cubic KLa2Sb3O11 in Pn-3, No. 201 / DFT (r2SCAN) / volume of the conventional unit cell (68 atoms) 907.8 Å³
HgZn4Si5As10 in P1 / r2SCANh / volume of the conventional unit cell 874.0 Å³ / number of formula units Z 2
triclinic Sb2OCl8 in P1, No. 1 / r2SCAN+D4 / volume of the conventional unit cell 298.8 Å³ / number of atoms in the cell 11
rhombohedral ordered Mg0.5Cd0.5Te in R3m, No. 160 / CHGNet 0.3.0 (machine-learned potential) / volume of the conventional unit cell (hexagonal axes) 422.3 Å³ / number of atoms in the cell 12
tetragonal HfAgZn6 in P4/mmm, No. 123 / DFT (r2SCAN) / volume of the conventional unit cell 123.2 Å³ / number of formula units Z 1
wurtzite indium mononitride in P63mc, No. 186 / optPBE-vdW / volume of the conventional unit cell (Z = 2) 64.93 Å³ / volume per atom 16.23 Å³
Cs2H4AsPO8 in Pm / DFT (PBE) / volume of the conventional unit cell (Z = 1) 257.6 Å³ / volume per atom 16.10 Å³
U4Ir4TlIn in P4/m / CHGNet 0.3.0 (machine-learned potential) / volume of the conventional unit cell (10 atoms) 213.6 Å³ / volume per atom 21.36 Å³